First-principles data

## Mn4IrCu3 [P4mm]
r2SCAN meta-GGA results
conventional cell volume: 105.6 Å³
number of formula units Z: 1

## tetragonal CaIn2SnN4 [I-42m, tetragonal]
r2SCAN meta-GGA results
conventional cell volume: 256.5 Å³
number of atoms in the cell: 16

## K2UI2Cl4 [C2/m]
r2SCAN+U results
conventional cell volume (18 atoms): 674.3 Å³

## rutile VO2
MACE-MPA-0 (machine-learned potential) results
conventional cell volume (Z = 2): 62.05 Å³

## monoclinic AgTlTe2 [C2/m, monoclinic]
GAM results
remark: doubtful: this method may have relaxed the cell to another structure than the given one
conventional cell volume (8 atoms): 272.5 Å³

## orthorhombic KScTi2O6 [Imm2, orthorhombic]
SevenNet-0 (machine-learned potential) results
conventional cell volume: 228.1 Å³
number of atoms in the cell: 20

## monoclinic ordered Y3RhTe1.5S0.5 [C2/m, monoclinic]
r2SCAN+rVV10 results
conventional cell volume: 624.5 Å³
number of atoms in the cell: 24

## scheelite-type BaWO4 [I4_1/a, tetragonal]
r2SCAN meta-GGA results
conventional cell volume (Z = 4): 404.6 Å³
volume per atom: 16.86 Å³

## monoclinic SrZn2YTe4 [P2/m, monoclinic]
MACE-MPA-0 (machine-learned potential) results
conventional cell volume: 242.7 Å³
number of atoms in the cell: 8

## orthorhombic LiMg2BiTe [I2_12_12_1, orthorhombic]
r2SCAN+rVV10 results
conventional cell volume (Z = 4): 581.6 Å³

## monoclinic Cs2NiRhO6 [C2/c, monoclinic]
r2SCAN+U results
conventional cell volume (40 atoms): 731.2 Å³
volume per atom: 18.28 Å³

## Zr3Al [Pm-3m]
rVV10 results
conventional cell volume (4 atoms): 85.04 Å³

## trigonal ReTc3O [P-3m1, trigonal]
r2SCAN meta-GGA results
conventional cell volume (Z = 4): 269.8 Å³
volume per atom: 13.49 Å³

## rhombohedral KBe2ScCl8 [R-3, rhombohedral]
r2SCAN+rVV10 results
conventional cell volume (hexagonal axes, 36 atoms): 813.6 Å³
volume per atom: 22.60 Å³

## cubic Na3Sb
r2SCAN meta-GGA results
conventional cell volume (Z = 4): 415.5 Å³

## triclinic Li6Nb5WOF35 [P1, triclinic]
r2SCAN+rVV10 results
conventional cell volume: 559.2 Å³
number of formula units Z: 1